cesium tantalum sulfide (CsTaS₃) in P6₃/mmc | r²SCAN+rVV10 | magnetic moment: 0.00 μB per formula unit
ZnS2O7 in C2 | DFT-r2SCAN | magnetic moment: 0.00 μB per formula unit
BaMo₂O₁₂P₃ in R-3c | r²SCAN+U | magnetic moment: 5.00 μB per formula unit
intermetallic LiPt₂Bi₃ in R3m | DFT-r2SCAN | magnetic moment: 0.00 μB per formula unit
FLi₃O₃Si in Cmc2₁ | DFT-r2SCAN | magnetic moment: 0.00 μB per formula unit
As₂NaSi₅ in C2/m | DFT-r2SCAN | magnetic moment: 0.00 μB per formula unit
dysprosium ruthenium silicide (DyRu₂Si₂) in I4/mmm | DFT-r2SCAN (remark: 4f moments left out) | magnetic moment: 0.00 μB per formula unit
Rb2Na2PuSe4 in C2/m | r²SCAN+rVV10 | magnetic moment: 0.00 μB per formula unit
BCs₂CuSe₃ in C2/c | DFT-PBE | magnetic moment: 0.00 μB per formula unit
barium iron ruthenium germanide (Ba₂Fe₃RuGe₄) in C2 | DFT-r2SCAN (remark: the magnetic order is undecided) | magnetic moment: 0.00 μB per formula unit
lutetium bismuth oxide (LuBiO₃) in R3c | DFT-HSE06 | magnetic moment: 0.00 μB per formula unit
Sc2ZrP2 in P4/mbm | DFT-r2SCAN | magnetic moment: 0.00 μB per formula unit
strontium beryllium silicide (SrBeSi) in P6₃/mmc | DFT-r2SCAN | magnetic moment: 0.00 μB per formula unit
MgZnO2 in Cmmm | DFT-r2SCAN | magnetic moment: 0.00 μB per formula unit
erbium manganese rhodium boride (Er₂Mn₃Rh₄B₆) in R-3m | DFT-r2SCAN (remark: 4f moments left out) | magnetic moment: 0.00 μB per formula unit
AsEuFZn in R-3m | DFT-r2SCAN | magnetic moment: 7.0 μB per formula unit
CCaF₄KLuN₂ in Pnma | DFT-r2SCAN | magnetic moment: 0.00 μB per formula unit
Mn₃GaN (manganese gallium nitride) in P4/mmm | DFT-PBE (remark: not the ground state) | magnetic moment: 0.00 μB per formula unit
intermetallic ScZr₂Ru₄Bi in I4/mmm | r²SCAN+rVV10 | magnetic moment: 0.00 μB per formula unit
As₂In₃LiTe₂ in P-4m2 | r²SCAN+rVV10 | magnetic moment: 0.00 μB per formula unit
sodium indium oxide (Na₅InO₄) in Pmmn | DFT-r2SCAN | magnetic moment: 0.00 μB per formula unit
rutile-type chromium dioxide | optB86b-vdW | magnetic moment: 2.00 μB per formula unit
vanadium osmium boride (V₂OsB₂) in P4/mbm | DFT-r2SCAN | magnetic moment: 0.00 μB per formula unit
rubidium potassium actinium chloride (Rb₂KAcCl₆) in Fm-3m | r²SCAN+rVV10 | magnetic moment: 0.00 μB per formula unit